{"compound": "Ca₅Si₃", "space_group": "No. 193", "method": "DFT (r2SCAN)", "ρ [g/cm^3]": 2.13, "energy relative to competing phases [meV/atom]": 124, "cohesive energy (E_coh) [eV atom⁻¹]": 3.49, "density of states at the Fermi level [per eV per atom]": 0.59, "measured": "Ca5Si3 (Cr5B3 type, I4/mcm): density 2.22 g/cm³ (single crystal, X-ray density)"}
{"compound": "Mg₂BiN", "space_group": "No. 62", "method": "hybrid DFT (HSE06)", "ρ [g/cm^3]": 5.58, "energy relative to competing phases [meV/atom]": 260}